With r2SCAN+U, we obtain for FeMnO₂ (P4/mmm) a total magnetic moment per formula unit of 0.00 μB.
Calculations on IrBaAsO₆ (P312) with SOGGA (remark: another spin order may be lower) yield a total magnetic moment per formula unit of 2.00 μB.
Calculations on GaV₃Nb₂ (R3̄m) with r²SCAN yield a total magnetic moment per formula unit of 0.00 μB.
With r²SCAN, we obtain for CuTiRbAs₂ (I4̄m2) a total magnetic moment per formula unit of 0.00 μB.
Calculations on Ru₂Gd₂O₇ (Fd3̄m) with r²SCAN (remark: the magnetic order is undecided) yield a total magnetic moment per formula unit of 0.00 μB.
With PBE0, we obtain for Rh₂Si (Pnma) a total magnetic moment per formula unit of 0.35 μB.
With GGA-PBEsol, we obtain for Mo3B (Cmcm) a total magnetic moment per formula unit of 0.00 μB.
With LDA, we obtain for FeCoB2 (Amm2) (remark: other calculations of this phase find no net moment) a total magnetic moment per formula unit of 0.58 μB.
Calculations on Pd₂Co₇ (P6̄2m) with r²SCAN (remark: another spin order may be lower) yield a total magnetic moment per formula unit of 13.85 μB.
With GGA-PBEsol, we obtain for Li2NiCuO4 (Imma) (remark: another spin order may be lower) a total magnetic moment per formula unit of 0.93 μB.
With r²SCAN, we obtain for Sr3ZrSe5 (Cmcm) a total magnetic moment per formula unit of 0.00 μB.
With r²SCAN, we obtain for Pt₂RhNi₃ (P2/m) a total magnetic moment per formula unit of 4.27 μB.
With r²SCAN, we obtain for ZrFeIr (Imma) a total magnetic moment per formula unit of 0.00 μB.
Calculations on CrPS₃ (P31m) with r²SCAN yield a total magnetic moment per formula unit of 0.00 μB.
Calculations on Cu2Au9Be (Cmcm) with r²SCAN yield a total magnetic moment per formula unit of 0.00 μB.
Calculations on Al₄CuCs₂Si₂ (I4/mmm) with r2SCAN+rVV10 yield a total magnetic moment per formula unit of 0.00 μB.